Simulation summary

Nb4O5N3 in Cm by r²SCAN -> bulk modulus B 173 GPa
sodium cobalt platinum oxide (Na₂CoPt₂O₆) in #12 by r²SCAN+U -> site-projected magnetic moment of Co 2.59 μB
MgTaBiO₆ in #136, random solid solution by HSE -> calculated band gap Eg 2.34 eV
Sr2GeTe2S2 in P21/m, at 300 K by r²SCAN+rVV10 -> lattice thermal conductivity κL in the a direction 0.68 W/m-K, κ_lat (b axis) 0.59 W/m-K, κ_lat (c axis) 0.76 W/m-K
cesium sodium palladium antimonide (CsNaPdSb₂) in #63 by r²SCAN+rVV10 shifted to the HSE06 gap -> calculated absorption onset energy minus bandgap 0.02 eV, E_onset (direct absorption, α = 10/μm) 1.26 eV, linear absorption coefficient (direct transitions, 589 nm) 45 per μm, ideal solar cell efficiency for a 0.5 μm thick absorber with direct absorption only 31.4 %
silver ruthenium oxide (AgRuO₃) in #167 by r²SCAN and HSE06 -> frequency of the strongest IR mode 439 1/cm, intensity of the strongest infrared line 4539 km/mol, total intensity of the IR-active modes 7410 km/mol, highest polar longitudinal optical phonon frequency 673 1/cm
α-quartz GeO2 in P3121, vacancy of Ge next to a vacancy of O by HSE (remark: the host may rearrange around v_Ge–v_O(-4); v_Ge–v_O(-4) may not be converged; v_Ge–v_O can rearrange into a lower defect; v_Ge(-4) may not be converged; v_Ge can rearrange into a lower defect) -> complex binding energy (energy released on pairing) for Fermi energy at the conduction band edge 1.47 eV
RbNp(SO4)2 in P21/c by r²SCAN -> E above hull 0.0 meV/atom, cohesion energy 5.01 eV/atom, crystallographic density Dx 4.94 g/cc, spin-orbit-corrected formation energy per atom -2.177 eV/atom
LuScIn4S8 in C2/m by r²SCAN -> lowest zone-center optical phonon frequency (negative if imaginary) 50.13 1/cm
La₆C₂NS₃ in #12 by r²SCAN -> mean Bader atomic volume of lanthanum 21.6 Å³, mean Bader atomic volume of carbon 21.5 Å³, mean Bader atomic volume of nitrogen 18.7 Å³, mean Bader atomic volume of sulfur 28.2 Å³
GaP₀.₀₆₂₅As₀.₉₃₇₅/GaP₀.₃₇₅As₀.₆₂₅, (001) orientation, at the in-plane lattice constant of GaAs by HSE06 + SOC -> CBM of GaP0.375As0.625 relative to GaP0.0625As0.9375 0.166 eV, VBM of GaP0.0625As0.9375 relative to GaP0.375As0.625 0.085 eV, calculated bandgap of GaP0.0625As0.9375 1.354 eV, calculated bandgap of GaP0.375As0.625 1.605 eV
titanium niobium oxide (Ti₃NbO₈) in #10, (001) facet, O-terminated, with Nb beneath and, on the other side, O-terminated, with Ti beneath by r²SCAN+U -> averaged surface energy E_surf 1.03 J/m^2, mean direction-averaged surface stress (tensile positive) -0.5 N/m
lanthanum gold antimonide (La₂AuSb) in #63 by r²SCAN+rVV10 -> avg. Im ε_inter for λ from 800 to 2500 nm 18
NaRu2(P2O7)2 in P-1 by r²SCAN -> 4d orbital population per Ru atom (occupied states) 6.0, DOS-weighted average of E − EF over occupied Ru 4d states -3.23 eV, 3p orbital population per P atom (occupied states) 1.0, DOS-weighted average of E − EF over occupied P 3p states -7.37 eV, 2p orbital population per O atom (occupied states) 4.8, DOS-weighted average of E − EF over occupied O 2p states -5.19 eV
FrSrB₃H₁₂ in #18 by r²SCAN -> avg. Bader charge (Fr) 0.90 e, avg. Bader charge (Sr) 1.63 e, avg. Bader charge (B) 1.79 e, avg. Bader charge (H) -0.66 e
La₄RuRh intermetallic in #14 by r²SCAN -> La-5d N(EF) per eV per La atom 0.73, La-4f N(EF) per eV per La atom 0.067, Ru-4d N(EF) per eV per Ru atom 0.16, Rh-4d N(EF) per eV per Rh atom 0.11
PtSeS in P3m1, at 600 K by r²SCAN+rVV10 -> phonon thermal conductivity in the a direction inside one 100 nm grain 22 W/m-K, single-grain lattice thermal conductivity κl (b axis, 100 nm grain) 22 W/m-K, single-grain lattice thermal conductivity κl (c axis, 100 nm grain) 1.0 W/m-K
barium palladium sulfide (BaPd₂S₄) in #11 by r²SCAN -> ω_max 476 1/cm, highest zone-center longitudinal optical phonon frequency 476 1/cm, phonon band center 206 1/cm, Debye temperature θD from the average phonon frequency 395 K, maximum phonon gap 104 1/cm, zero-point energy 38.3 meV/atom
zirconium ruthenium indium silicide (Zr₂Ru₅InSi₂) in #127 by r²SCAN -> avg. Im ε_inter for λ from 800 to 2500 nm 15
YNi₃Zn₂ intermetallic in #65 by r²SCAN -> reflectivity at 450 nm 55 %, reflectivity at 550 nm 61 %, reflectivity at 633 nm 61 %, reflectivity at 650 nm 61 %
thallium indium iodide (TlIn₄I₅) in #166 by HSE -> bulk modulus B 14 GPa
CaBr2·2H2O in C2/m by r²SCAN+rVV10 -> electron DOS effective mass 0.40 mₑ, conduction-band effective DOS at 300 K 6.2e+18 cm^-3, CB1–CB2 separation 0.50 eV, effective mass (holes) 1.4 mₑ, mh* (DOS) 4.8 mₑ, effective DOS Nv (T = 300 K) 2.7e+20 cm^-3
germanium-I by HSE06+D3 -> calculated min. direct gap 1.07 eV
Ag(XeF2)2(PF6) in I4/mcm, electrons by r²SCAN + SOC -> S at carrier concentration 1e+18 cm⁻³ and T = 900 K -746 μV K⁻¹, S at carrier concentration 1e+19 cm⁻³ and T = 900 K -548 μV K⁻¹, S at carrier concentration 1e+20 cm⁻³ and T = 900 K -352 μV K⁻¹, S at carrier concentration 1e+21 cm⁻³ and T = 900 K -162 μV K⁻¹